{"compound": "PaCe3Sr4N8", "space_group": "R-3m, #166", "method": "r²SCAN", "atomic volume [Å³/atom]": 17.2}
{"compound": "Mn3Cs2S4", "space_group": "Ibam, #72", "method": "r2SCAN+rVV10", "heat capacity per unit mass at constant volume and 298 K [J g⁻¹ K⁻¹]": 0.373}
{"compound": "Si5C3", "space_group": "I-42m, #121", "system": "neutral C vacancy (site 1 of 2), periodic cell with 40 atoms", "method": "GGA-PBEsol", "remark": "doubtful: the moment doesn't fit the electron count, so bands are partly filled on this k-mesh", "total spin magnetic moment of the cell [μB]": 0.795, "maximum spin magnetic moment on a single atom [μB]": 0.034}
{"compound": "BiScS2", "space_group": "C2/c, #15", "method": "LDA", "remark": "doubtful: it includes the strain energy of another functional's geometry", "formation energy from the elements [eV/atom]": -1.39}